DFT results

crystal & symmetry & theory & result \\
\hline
AgNiTe & F-43m & r2SCAN meta-GGA & states at Fermi level with spin-orbit coupling 0.60 per eV per atom \\
Ni$_2$Rh$_3$Ir & P4/mmm, No. 123 & r2SCAN meta-GGA & states at Fermi level with spin-orbit coupling 1.04 per eV per atom; cohesive energy with spin-orbit coupling 5.19 eV/atom \\
LaRh$_2$Sb & R$\bar{3}$m, No. 166 & r2SCAN meta-GGA & states at Fermi level with spin-orbit coupling 0.70 per eV per atom \\
CsSn$_4$O$_8$ & I4/m, No. 87 & r2SCAN meta-GGA & states at Fermi level with spin-orbit coupling 0.09 per eV per atom \\